At the r²SCAN+rVV10 level, CuVP2S6 (P1) shows an incompressibility of 36 GPa. At the r²SCAN+rVV10 level, cubic TbHg(100) on top of cubic MgO(100) (remark: this method failed a lab check: work of separation) shows a work of interfacial separation of 0.781 J m-2. According to r²SCAN+rVV10 with HSE06 band edges, Sm at the Ge position in MgGeTe2 (R-3m) (remark: 4f levels left out) has a charge-state transition level (+1/0) referenced to the VBM of 0.63 eV and a charge-state transition level (+1/0) under the CBM of 0.00 eV. At the r²SCAN+rVV10 level, monoclinic Ba6Sb2AsTe (#14) shows a 5d-projected local density of states at the Fermi level per eV per barium atom of 0.32, a 5s-projected local density of states at the Fermi level per eV per antimony atom of 0.008, a 5p-projected local density of states at the Fermi level per eV per antimony atom of 0.053, a 4s-projected local density of states at the Fermi level per eV per arsenic atom of 0.009, a 4p-projected local density of states at the Fermi level per eV per arsenic atom of 0.051 and a 5s-projected local density of states at the Fermi level per eV per tellurium atom of 0.008.